DFT results

* amorphous Si30Te70 oxide: r2SCAN+rVV10 (remark: a learned potential made the glass) vibrational entropy S_vib at 300 K 2.54 k_B per atom, zero-point energy per atom 73.8 meV atom⁻¹
* non-crystalline (Ta₂O₅)₀.₄₄₆(Bi₂O₃)₀.₂₆₈(TiO₂)₀.₂₁₄(Nb₂O₅)₀.₀₇₁: r2SCAN+rVV10 (remark: a learned potential made the glass) vibrational entropy S_vib at 300 K 2.67 k_B per atom, zero-point energy per atom 66.5 meV atom⁻¹
* amorphous Y2O3: r2SCAN+rVV10 (remark: a learned potential made the glass) vibrational entropy S_vib at 300 K 2.60 k_B per atom, zero-point energy per atom 58.0 meV atom⁻¹
* non-crystalline (HfO₂)₀.₅(MgO)₀.₂₈(ZrO₂)₀.₂₂: r2SCAN+rVV10 (remark: a learned potential made the glass) vibrational entropy S_vib at 300 K 2.31 k_B per atom, zero-point energy per atom 68.6 meV atom⁻¹
* non-crystalline C₄₈Si₂₇H₁₅N₁₀ (mass density 2.221 g cm⁻³): r2SCAN+rVV10 (remark: a learned potential made the glass) vibrational entropy S_vib at 300 K 1.088 k_B per atom, zero-point energy per atom 145 meV atom⁻¹
* a-Mg₇₀Ga₂₀Zn₁₀: r²SCAN (remark: a learned potential made the glass) vibrational entropy S_vib at 300 K 4.17 k_B per atom, zero-point energy per atom 30.5 meV atom⁻¹
* a-Fe₇₁Ta₁₇B₁₂ (at.%): r²SCAN (remark: a learned potential made the glass) vibrational entropy S_vib at 300 K 3.45 k_B per atom, zero-point energy per atom 41.9 meV atom⁻¹
* non-crystalline As₁₃Te₁₅Se₄₁S₃₁ (at.%): r2SCAN+rVV10 (remark: a learned potential made the glass) vibrational entropy S_vib at 300 K 4.96 k_B per atom, zero-point energy per atom 28.8 meV atom⁻¹
* non-crystalline Hf₀.₇₇Si₀.₁₅Zr₀.₀₈O₀.₉₆N₀.₆₉: r2SCAN+rVV10 (remark: a learned potential made the glass) vibrational entropy S_vib at 300 K 2.36 k_B per atom, zero-point energy per atom 73.4 meV atom⁻¹
* non-crystalline W₅₅Mo₄₀N₅ (at.%): r²SCAN (remark: a learned potential made the glass; some cells are partly ordered) vibrational entropy S_vib at 300 K 4.26 k_B per atom, zero-point energy per atom 30.4 meV atom⁻¹
* non-crystalline B₆₀H₃₃C₇ (mass density 1.481 g cm⁻³): r2SCAN+rVV10 (remark: a learned potential made the glass; the alloy has partly unmixed) vibrational entropy S_vib at 300 K 0.885 k_B per atom, zero-point energy per atom 173 meV atom⁻¹
* a-Fe₇₄Hf₁₁B₁₅ (at.%): r²SCAN (remark: a learned potential made the glass) vibrational entropy S_vib at 300 K 3.32 k_B per atom, zero-point energy per atom 43.6 meV atom⁻¹
* non-crystalline Si₀.₆B₀.₃₂Al₀.₀₈O₀.₇₂N₀.₇₂: r2SCAN+rVV10 (remark: a learned potential made the glass) vibrational entropy S_vib at 300 K 1.35 k_B per atom, zero-point energy per atom 116 meV atom⁻¹
* amorphous Ge17Si14Se57Te12: r2SCAN+rVV10 (remark: a learned potential made the glass) vibrational entropy S_vib at 300 K 4.68 k_B per atom, zero-point energy per atom 31.9 meV atom⁻¹
* amorphous Zr67Y33: r²SCAN (remark: a learned potential made the glass; some cells are partly ordered) vibrational entropy S_vib at 300 K 5.04 k_B per atom, zero-point energy per atom 22.1 meV atom⁻¹
* non-crystalline In₂O₃–Ga₂O₃–SnO₂ (67 mol% In₂O₃, 21.7 mol% Ga₂O₃, 11.3 mol% SnO₂): r2SCAN+rVV10 (remark: a learned potential made the glass) vibrational entropy S_vib at 300 K 2.61 k_B per atom, zero-point energy per atom 62.9 meV atom⁻¹
* non-crystalline Ga₁₅Ge₉As₂₀Te₅₆ (at.%): r2SCAN+rVV10 (remark: a learned potential made the glass) vibrational entropy S_vib at 300 K 5.39 k_B per atom, zero-point energy per atom 22.3 meV atom⁻¹
* non-crystalline SiO₂–B₂O₃ (95.3 mol% SiO₂, 4.7 mol% B₂O₃): r2SCAN+rVV10 (remark: a learned potential made the glass; the cells have voids) vibrational entropy S_vib at 300 K 1.66 k_B per atom, zero-point energy per atom 107 meV atom⁻¹
* amorphous LiNbO3: r2SCAN+rVV10 (remark: a learned potential made the glass) vibrational entropy S_vib at 300 K 2.25 k_B per atom, zero-point energy per atom 71.9 meV atom⁻¹
* a-Nb₂₅Ni₂₅Ti₂₅Zr₂₅: r²SCAN (remark: a learned potential made the glass) vibrational entropy S_vib at 300 K 4.25 k_B per atom, zero-point energy per atom 29.2 meV atom⁻¹
* non-crystalline In₂O₃–SnO₂ (63.9 mol% In₂O₃, 36.1 mol% SnO₂): r2SCAN+rVV10 (remark: a learned potential made the glass) vibrational entropy S_vib at 300 K 2.66 k_B per atom, zero-point energy per atom 61.9 meV atom⁻¹
* non-crystalline (ZrO₂)₀.₅₂₁(HfO₂)₀.₄₃₈(La₂O₃)₀.₀₄₂: r2SCAN+rVV10 (remark: a learned potential made the glass) vibrational entropy S_vib at 300 K 2.41 k_B per atom, zero-point energy per atom 66.6 meV atom⁻¹
* amorphous Al54Ba25Si16Sr5 oxynitride with 12% N: r2SCAN+rVV10 (remark: a learned potential made the glass) vibrational entropy S_vib at 300 K 2.21 k_B per atom, zero-point energy per atom 81.6 meV atom⁻¹
* non-crystalline Si₀.₆₇La₀.₃₃O₀.₆₅N₀.₇₉: r2SCAN+rVV10 (remark: a learned potential made the glass) vibrational entropy S_vib at 300 K 1.94 k_B per atom, zero-point energy per atom 90.7 meV atom⁻¹
* non-crystalline (HfO₂)₀.₈₅₇(Lu₂O₃)₀.₁₄₃: r2SCAN+rVV10 (remark: a learned potential made the glass) vibrational entropy S_vib at 300 K 2.57 k_B per atom, zero-point energy per atom 64.9 meV atom⁻¹
* amorphous Fe76Si13B9Zr2: r²SCAN (remark: a learned potential made the glass) vibrational entropy S_vib at 300 K 3.20 k_B per atom, zero-point energy per atom 44.3 meV atom⁻¹
* non-crystalline Hf₀.₈₈Ba₀.₁₂O₀.₉₂N₀.₆₄: r2SCAN+rVV10 (remark: a learned potential made the glass) vibrational entropy S_vib at 300 K 2.66 k_B per atom, zero-point energy per atom 64.8 meV atom⁻¹
* non-crystalline (Bi₂O₃)₀.₃₃₃(PbO)₀.₄₈(ZrO₂)₀.₁₈₇: r2SCAN+rVV10 (remark: a learned potential made the glass; the cells have voids) vibrational entropy S_vib at 300 K 3.62 k_B per atom, zero-point energy per atom 48.2 meV atom⁻¹
* non-crystalline (HfO₂)₀.₇₉₈(Ta₂O₅)₀.₀₆₇(Al₂O₃)₀.₀₅₆(ZrO₂)₀.₀₇₉: r2SCAN+rVV10 (remark: a learned potential made the glass) vibrational entropy S_vib at 300 K 2.36 k_B per atom, zero-point energy per atom 70.2 meV atom⁻¹
* non-crystalline In₂O₃–ZnO–SnO₂ (35.1 mol% In₂O₃, 48.6 mol% ZnO, 16.2 mol% SnO₂): r2SCAN+rVV10 (remark: a learned potential made the glass) vibrational entropy S_vib at 300 K 2.72 k_B per atom, zero-point energy per atom 59.9 meV atom⁻¹
* amorphous Si72Ca28 oxynitride with 17% N: r2SCAN+rVV10 (remark: a learned potential made the glass) vibrational entropy S_vib at 300 K 1.84 k_B per atom, zero-point energy per atom 95.2 meV atom⁻¹
* non-crystalline Ge₁₁As₁₁Se₇₈ (at.%): r2SCAN+rVV10 (remark: a learned potential made the glass) vibrational entropy S_vib at 300 K 5.09 k_B per atom, zero-point energy per atom 26.5 meV atom⁻¹